Computed values

compound & symmetry & method & remark & result \\
\hline
Mn2O3 & Pbca & r2SCAN+D4 & in its own antiferromagnetic order & net moment per formula unit 0.00 μB \\
barium calcium manganese oxide BaCaMn2O6 & #190 & r2SCAN & - & magnetic moment 0.00 μB per formula unit \\
nickel fluoride NiF3 & #221 & MS1 & another spin order may be lower & total magnetic moment 1.0 μB/formula unit \\
ZrMoSe & P4/nmm & r2SCAN & - & net moment 0.00 μB/formula unit \\
alpha-CrF4 & - & r2SCAN+U & - & net magnetic moment per formula unit 0.00 μB \\
FeNi9Cu2 intermetallic & #123 & LDA & - & total magnetic moment per formula unit 7.34 μB \\
Fe4CoNi intermetallic & #10 & LDA & another spin order may be lower & total spin moment per formula unit 12.46 μB \\
iron bismuth fluoride FeBi2F8 & #12 & HSE06 & other calculations of this phase find no net moment & net magnetic moment per formula unit 4.00 μB \\